Q: What does r2SCAN meta-GGA give for CeAgCd in P6₃/mmc, #194?
A: The volume of the unit cell is 141.7 Å³ and the number of atoms in the cell is 6.

Q: What does r2SCAN meta-GGA give for ZnSn₂Br₆ in Cm, #8?
A: The conventional cell volume is 650.7 Å³ and the number of formula units Z is 2.